Simulation summary

SrCrTeO6 (space group P312) by harmonic phonons in HSE06 (with PBEsol+U's Born charges) → top of the phonon spectrum by HSE06 765 cm⁻¹, root-mean-square displacement of O along one axis at 0 K by HSE06 0.0556 Å, mean force constant of O by HSE06 248 N/m, root-mean-square displacement of O along one axis at 298 K by HSE06 0.088 Å, mean frequency of O's phonons by HSE06 472 cm⁻¹